When Ge2SiAs3 (C2/m, #12) is calculated with r²SCAN+rVV10, the mean electron mass is 0.41 electron masses. When C6H13N3O2S (P-1) is calculated with r²SCAN+rVV10, the mean electron mass is 26.00 electron masses.